Simulation summary

InAl2P2As (space group I-4m2), +3% biaxial strain in the (001) plane by PBEsol+D3 → atomic volume 23.4 Å3/atom
AuPdSbSi (space group P3m1) by DFT (PBEsol) → lowest zone-centre optic mode frequency (negative when imaginary) 52.72 cm-1
CoFeO$_{6}$Sr$_{2}$ (space group P4$_{2}$/mnm) by r2SCAN+U → enthalpy of formation -2.06 eV/atom
Fe2O(AsO4) (space group P21/c) by r2SCAN+U → calculated smallest direct band-gap energy E$_{g}$,dir 1.15 eV
BiCl$_{2}$F (space group Pnma) by r2SCAN+D4 → atomic volume 22.4 Å3/atom
F$_{5}$LuMg (space group Pmma) by DFT (r2SCAN) (remark: without LO-TO splitting) → highest phonon wavenumber at q = 0 (without LO–TO splitting) 556 cm-1
K$_{2}$O$_{3}$Pb (space group Cmc2$_{1}$) by r2SCAN, of the electrons alone, at long wavelengths → RI 1.852, birefringence Δn 0.275
half-Heusler RuSbZr by r2SCAN+rVV10 → avg. imaginary dielectric constant from band-to-band transitions (800–2500 nm) 2.7, average C$_{abs}$/V of a small sphere in water (λ = 700–1350 nm) 8.3 μm² per μm³, average C$_{abs}$/V of a small sphere in water (λ = 400–700 nm) 5.6 μm² per μm³
CaF$_{6}$Pb (space group Fm$\bar{3}$m) by DFT (r2SCAN) → enthalpy of formation -2.90 eV/atom
4H-SZn (space group P6$_{3}$mc) by DFT (PBE) → calculated VBM–CBM gap 2.04 eV; vs measured: band gap 3.85 eV (4H)
CrFe$_{2}$GaGe$_{2}$ (space group Cmmm), double counting: fixed, kelvin: 600 by PBEsol+DMFT at 600 K with a fixed double counting, paramagnetic → gap in the paramagnetic DMFT spectral function 0.0 eV, ratio of the DMFT effective mass to the band mass 3.5, electronic specific heat coefficient γ per formula unit from dynamical mean-field theory 87.1 mJ/(mol K²), local magnetic moment at long times in dynamical mean-field theory 1.7 Bohr magnetons, DMFT instantaneous local magnetic moment 2.57 Bohr magnetons
BiCa$_{2}$NbO$_{6}$ (space group P4/mmm) by SevenNet-0 (machine-learned potential) → lowest zone-centre optic mode frequency (negative when imaginary) -228.1 cm-1